Calculated properties

With DFT (r2SCAN), we obtain for Gd$_6$MoO$_{12}$ [R$\bar{3}$] (temperature: 600 K) a percentage ratio of third-order to harmonic forces under classical thermal sampling of 22, a four-phonon percentage of the total scattering rate of heat-carrying phonons of 13 and a wave-like tunneling share of κ$_L$ in percent of 34.